Calculated properties

MoW2Se2S4 (P-6m2, No. 187) by r²SCAN+rVV10 with HSE06 band edges (remark: only lower bounds) -> p-type doping limit above the VBM -2.16 eV, EC − EF at the n-type dopability limit -1.19 eV